At the r2SCAN, quasi-harmonic to first order, at constant pressure, with the electrons' part, if any level, CdCN$_2$ (cadmium cyanamide) in R$\bar{3}$m shows a C$_p$(300 K) from r2SCAN of 70.0 J/(mol K).
According to DFT (r2SCAN), TiCu2Zn in P4/mmm has a distance to the convex hull of 75 meV atom⁻¹, an energy of cohesion of 3.60 eV atom⁻¹, a N(E$_F$) of 0.54 per eV per atom, an unrenormalised electronic heat capacity coefficient of 5.04 mJ/(mol K²) and a crystallographic density D$_x$ of 7.47 g/cm^3.
According to a learned potential, harmonic, at constant volume, without any electrons' part, on a structure that the potential relaxed and DFT didn't, NbVO$_5$ in P4/n has a MLIP harmonic C$_V$(298 K) of 127.4 J/(mol K).
According to r2SCAN+rVV10, amorphous Si$_{0.59}$Sr$_{0.24}$B$_{0.17}$O$_{0.61}$N$_{0.71}$ (remark: a learned potential made the glass) has a phonon contribution to the entropy at 300 K of 1.78 k_B per atom and a zero-point energy of 101 meV atom⁻¹.
According to DFT (r2SCAN), LaRhSi in P4/nmm has a distance to the convex hull of 51 meV atom⁻¹, an energy of cohesion of 5.68 eV atom⁻¹, a N(E$_F$) of 0.16 per eV per atom, an unrenormalised electronic heat capacity coefficient of 1.11 mJ/(mol K²) and a crystallographic density D$_x$ of 6.77 g/cm^3.
At the r2SCAN+rVV10 level, Ca$_4$GaN in Cmcm shows a distance to the convex hull of 31 meV atom⁻¹, an energy of cohesion of 3.42 eV atom⁻¹, a N(E$_F$) of 0.40 per eV per atom, an unrenormalised electronic heat capacity coefficient of 5.70 mJ/(mol K²) and a crystallographic density D$_x$ of 2.65 g/cm^3.
At the r2SCAN+rVV10 level, La$_3$Bi$_2$Te in Immm shows a distance to the convex hull of 0.0 meV atom⁻¹, an energy of cohesion of 4.89 eV atom⁻¹, a N(E$_F$) of 0.36 per eV per atom, an unrenormalised electronic heat capacity coefficient of 5.16 mJ/(mol K²), a crystallographic density D$_x$ of 7.51 g/cm^3 and a formation energy with SOC of -1.498 eV atom⁻¹.
According to PBEsol+DMFT, In$_4$Co in Ibam (on the lattice of Mg4Co) has a Sommerfeld coefficient γ of 8.350 mJ/(mol K²).